First-principles data

CsLiO3Th [Cmcm] by DFT (r2SCAN) => electron effective mass for density of states calculations 3.3 m_e, effective density of states for electrons at T = 300 K 1.5e+20 cm⁻³, splitting between the lowest and second-lowest conduction bands 0.38 eV, effective hole mass 1.3 m_e, density-of-states mass m_d* for holes 3.7 m_e, effective density of states in the valence band at 300 K 1.8e+20 cm⁻³
H4K6S [Cmcm] by r²SCAN+rVV10 => electron effective mass for density of states calculations 1.6 m_e, effective density of states for electrons at T = 300 K 5.1e+19 cm⁻³, splitting between the lowest and second-lowest conduction bands 0.00 eV, effective hole mass 2.2 m_e, density-of-states mass m_d* for holes 7.1 m_e, effective density of states in the valence band at 300 K 4.8e+20 cm⁻³
(H3O)Br·H2O [P21/c] by r²SCAN+rVV10 => electron effective mass for density of states calculations 0.39 m_e, effective density of states for electrons at T = 300 K 6.1e+18 cm⁻³, splitting between the lowest and second-lowest conduction bands 1.29 eV, effective hole mass 2.7 m_e, density-of-states mass m_d* for holes 5.3 m_e, effective density of states in the valence band at 300 K 3.1e+20 cm⁻³
CdNp2O9Tl3 [P-3m1] by DFT (r2SCAN) => electron effective mass for density of states calculations 12 m_e, effective density of states for electrons at T = 300 K 1.1e+21 cm⁻³, ΔE to next CB (same spin) 0.74 eV, energy separation to the opposite-spin conduction band minimum 0.04 eV, effective hole mass 1.7 m_e, density-of-states mass m_d* for holes 2.9 m_e